Calculated properties

Crystal; Symmetry; Theory; Result
Y6CuS4; #63; r²SCAN; "unit-cell volume 1001 Å³; number of formula units Z 4"
2H-SiC; -; LAK; "volume of the conventional unit cell 41.63 Å³; number of formula units Z 2"
Po3Bi2; #166; rev-vdW-DF2; "volume of the conventional unit cell (hexagonal axes) 553.4 Å³; number of atoms in the cell 15; volume per atom 36.90 Å³"
alpha-Cs3Sb2Cl9; #150; HSEsol; "unit cell volume 461.9 Å³; number of atoms in the cell 14"
Li6Pt2Cu; #166; r²SCAN; "cell volume (hexagonal axes) 358.8 Å³; number of formula units Z 3"
MgPbSe2; P4/mmm; SCAN; "volume of the conventional unit cell 101.7 Å³; number of atoms in the cell 4"
Cs3RhClF5; #8; r²SCAN+rVV10; cell volume V (Z = 2) 459.8 Å³
ordered PbSe0.75Te0.25; #65; DFT-LDA; "unit cell volume (16 atoms) 461.0 Å³; volume per atom 28.81 Å³"
LiZrPtGa; #216; rSCAN; "volume of the conventional unit cell (Z = 4) 250.9 Å³; volume per atom 15.68 Å³"
MoMn3C2; #164; r²SCAN; cell volume (Z = 2) 135.8 Å³
Zr2Ti2Nb5Pb; #123; r²SCAN; "cell volume V (10 atoms) 193.9 Å³; volume per atom 19.39 Å³"
LaAgCd; #187; r²SCAN; unit-cell volume (Z = 1) 76.53 Å³
PVO4; #63; MACE-MPA-0 (machine-learned potential); "unit-cell volume 250.1 Å³; number of atoms in the cell 24"
TaCr2AlC2; P63/mmc; HSE; unit cell volume (12 atoms) 144.6 Å³
WN; #194; r²SCAN; conventional cell volume (4 atoms) 40.20 Å³
Bi2O3; #205; r²SCAN+rVV10; "unit cell volume 1414 Å³; number of formula units Z 16"
BaAl2PtAu; #107; rVV10; "cell volume V 232.4 Å³; number of formula units Z 2"
Ti2Ni4P3; #6; r²SCAN+rVV10; volume of the conventional unit cell (45 atoms) 532.8 Å³
BiP6; #12; WC; "conventional cell volume (14 atoms) 263.2 Å³; volume per atom 18.80 Å³"
BaNiUS4; #2; r²SCAN; "conventional cell volume 327.9 Å³; number of atoms in the cell 14"
V2Co; #140; SevenNet-0 (machine-learned potential); "cell volume 152.4 Å³; number of atoms in the cell 12; volume per atom 12.70 Å³"
delafossite LaCuO2; R-3m; r²SCAN+rVV10; "volume of the conventional unit cell (hexagonal axes, Z = 3) 215.0 Å³; volume per atom 17.92 Å³"
AgAsBr4; C2/m; vdW-DF-cx; "volume of the unit cell (12 atoms) 335.8 Å³; volume per atom 27.98 Å³"
Nb3N4; #176; r²SCAN; "unit cell volume 187.3 Å³; number of formula units Z 2"
SrCd2H6; #162; GGA-PBEsol; "cell volume V 123.4 Å³; number of formula units Z 1; volume per atom 13.71 Å³"
Sc2FeAl4Sn2; I4/mmm; GGA-PBEsol; cell volume (18 atoms) 333.5 Å³
Mg2AgInSe4; #121; PET-MAD-S 1.6 (machine-learned potential); unit cell volume (Z = 2) 433.4 Å³
NaLiMoO4; #91; r²SCAN; "unit cell volume 335.7 Å³; number of formula units Z 4"
CuPuF5; C2/c; r²SCAN; "unit-cell volume 442.1 Å³; number of atoms in the cell 28"
Er2Ta3Ir15; #123; r²SCAN; conventional cell volume (20 atoms) 306.0 Å³
CaZn4; #139; r²SCAN; "unit cell volume (10 atoms) 184.9 Å³; volume per atom 18.49 Å³"
ZnCd4SSeTe3; #8; GGA-PBEsol; "unit cell volume 587.7 Å³; number of atoms in the cell 20"